With r2SCAN meta-GGA, we obtain for a (0 0 1)-oriented La$_{6}$N$_{3}$SeS$_{2}$ surface in C2/m, #12 (terminated by Se over La) a work function Φ of 3.23 eV.